Simulation summary

| compound | space group | theory | result |
|---|---|---|---|
| monoclinic YbI3O9 | P21/c | r2SCAN | magnitude of the Yb spin magnetic moment with spin-orbit coupling 0.87 μB |
| PbTcO4 | P21/c | r2SCAN | magnitude of the Tc spin magnetic moment with spin-orbit coupling 0.41 μB; total spin moment (SOC included) 0.98 μB per formula unit |
| K2Rh2NpS6 | C2/m | r2SCAN | magnitude of the Np spin magnetic moment with spin-orbit coupling 2.73 μB |
| monoclinic RuAcSr2O6 | P21/c | r2SCAN | magnitude of the Ru spin magnetic moment with spin-orbit coupling 1.64 μB |
| orthorhombic PuFeCsSe3 | Cmcm | r²SCAN+rVV10 | magnitude of the Fe spin magnetic moment with spin-orbit coupling 3.31 μB; magnitude of the Pu spin magnetic moment with spin-orbit coupling 4.50 μB |
| monoclinic AgPt12Rh5 | C2/m | r2SCAN | magnitude of the Rh spin magnetic moment with spin-orbit coupling 0.81 μB; magnitude of the Pt spin magnetic moment with spin-orbit coupling 0.27 μB; total spin moment (SOC included) 7.10 μB per formula unit |
| tetragonal Al3PtFe2 | P4/mmm | r2SCAN | magnitude of the Fe spin magnetic moment with spin-orbit coupling 1.88 μB |
| orthorhombic MnCrTa | Imma | r2SCAN | magnitude of the Mn spin magnetic moment with spin-orbit coupling 2.14 μB |
| monoclinic PtNiNa2O4 | P2/m | r²SCAN+U | magnitude of the Ni spin magnetic moment with spin-orbit coupling 1.69 μB |
| orthorhombic Am2CuRbS4 | Cmcm | r2SCAN | magnitude of the Cu spin magnetic moment with spin-orbit coupling 0.13 μB; magnitude of the Am spin magnetic moment with spin-orbit coupling 5.72 μB; total spin moment (SOC included) 11.70 μB per formula unit |
| monoclinic YCe2Tl3S6 | C2/m | r²SCAN+rVV10 | magnitude of the Ce spin magnetic moment with spin-orbit coupling 0.98 μB; total spin moment (SOC included) 1.98 μB per formula unit |
| NaAg2AcF8 | I422 | r2SCAN | magnitude of the Ag spin magnetic moment with spin-orbit coupling 0.58 μB |